{"compound": "MoAg4Zn5 intermetallic", "space_group": "P4/mmm", "method": "a learned potential, quasi-harmonic to first order, at constant pressure, on a structure that the potential relaxed and DFT didn't", "constant-pressure heat capacity at 300 K from a machine-learning potential [J/(mol K)]": 249}
{"compound": "sodium silver sulfide NaAgS", "space_group": "Cmcm", "method": "a learned potential, quasi-harmonic to first order, at constant pressure, on a structure that the potential relaxed and DFT didn't", "constant-pressure heat capacity at 300 K from a machine-learning potential [J/(mol K)]": 73.5}
{"compound": "scandium cobalt boride ScCoB4", "space_group": "Pbam", "method": "a learned potential, quasi-harmonic to first order, at constant pressure, on a structure that the potential relaxed and DFT didn't", "constant-pressure heat capacity at 300 K from a machine-learning potential [J/(mol K)]": 95.4}
{"compound": "Pd2Sn", "space_group": "Pnma", "method": "a learned potential, quasi-harmonic to first order, at constant pressure, on a structure that the potential relaxed and DFT didn't", "constant-pressure heat capacity at 300 K from a machine-learning potential [J/(mol K)]": 74.1}
{"compound": "manganese oxide Mn16O31", "space_group": "Fmm2", "method": "a learned potential, quasi-harmonic to first order, at constant pressure, on a structure that the potential relaxed and DFT didn't", "constant-pressure heat capacity at 300 K from a machine-learning potential [J/(mol K)]": 832}
{"compound": "protactinium arsenide Pa7As", "space_group": "Fm-3m", "method": "PET-OMat, quasi-harmonic to first order, at constant pressure, on a structure that the potential relaxed and DFT didn't", "constant-pressure heat capacity at 300 K from a machine-learning potential [J/(mol K)]": 196.0}
{"compound": "lithium uranium oxide Li4UO5", "space_group": "I4/m", "method": "PET-OMat, quasi-harmonic to first order, at constant pressure (on a structure that the potential relaxed and DFT didn't)", "constant-pressure heat capacity at 300 K from a machine-learning potential [J/(mol K)]": 209}
{"compound": "YbAuCd intermetallic", "space_group": "P-62m", "method": "PET-OMat, quasi-harmonic to first order, at constant pressure, on a structure that the potential relaxed and DFT didn't", "constant-pressure heat capacity at 300 K from a machine-learning potential [J/(mol K)]": 75.0}